{"compound": "LaAu4Ag", "space_group": "F-43m", "method": "r²SCAN", "Poisson's ratio (Voigt–Reuss–Hill average)": 0.423, "polycrystalline longitudinal sound velocity [km s⁻¹]": 3.167, "transverse acoustic velocity v_T in polycrystalline form [km s⁻¹]": 1.159, "elastic-constant Debye temperature T_D [K]": 143.2}
{"compound": "VNiIrPt intermetallic", "space_group": "Pmmm, No. 47", "method": "GGA-PBEsol", "Poisson's ratio (Voigt–Reuss–Hill average)": 0.289, "polycrystalline longitudinal sound velocity [km s⁻¹]": 5.481, "transverse acoustic velocity v_T in polycrystalline form [km s⁻¹]": 2.986, "elastic-constant Debye temperature T_D [K]": 421.5}